Calculated properties

AMSET (on r2SCAN's bands) predicts that rock-salt calcium oxide (wavelength: 193, thickness: 2000, diameter: 50, bias: 3, gap: HSE06, bands: semilocal) has a mobility of electrons in the photodiode of 64.2 cm²/(V s) and a mobility of holes in the photodiode of 16.4 cm²/(V s).
AMSET (on r2SCAN's bands) predicts that the barium magnesium oxide Ba2MgO3 [#15] has a mobility of electrons in the photodiode of 5.7 cm²/(V s) and a mobility of holes in the photodiode of 1.7 cm²/(V s).
AMSET (on r2SCAN's bands) gives the thallium beryllium tin telluride Tl2BeSnTe4 [#121] a mobility of electrons in the photodiode of 25.2 cm²/(V s) and a mobility of holes in the photodiode of 18.9 cm²/(V s).